Simulation summary

1. Sc2SSeTe (space group P21/m): rVV10 bulk modulus B 33 GPa
2. ZnYInGeN4 (space group C2): HSE06 calculated VBM–CBM gap 2.42 eV
3. rhombohedral Cr2Ba3S6 (space group R-3c, no. 167): r²SCAN conduction-band effective mass parallel to the ab plane 3.6 m0, effective electron mass in the c direction 1.1 m0
4. hexagonal AlCdLa3S7 (space group P63, no. 173): r²SCAN formation enthalpy -1.99 eV/atom
5. Gd2ZnTiO6 (space group P21/c): r²SCAN κ-weighted median phonon MFP (r2SCAN, BTE, 300 K) 38.9 nm, r2SCAN BTE 4ph share of heat-carrying phonon scattering at T = 300 K 8.6 %
6. tetragonal UP2S6 (space group P42/m, no. 84): r2SCAN+rVV10 magnitude of the U spin magnetic moment with spin-orbit coupling 1.79 μB, total spin mag. moment incl. SO coupling 1.87 μB per formula unit
7. rhombohedral ordered Ir3Te7.5Se0.5 (space group R-3, no. 148), closely spaced impurity pair: r²SCAN density of electronic states g(E) within roughly 0.4 eV on either side of the Fermi level 0.255 states/eV per atom, pair association energy (negative favors association) -0.071 eV
8. tetragonal AlPd2TiSr (space group I-4m2, no. 119), in the SrScPd2Al lattice: PBEsol calculated VBM–CBM gap 0.00 eV